W76Zr24 metallic glass
functional: r2SCAN meta-GGA
remark: a learned potential made the glass; some cells are partly ordered
density of states at the Fermi level: 0.77 per eV per atom
γ_bare: 2.2 ×10⁻⁴ k_B/K per atom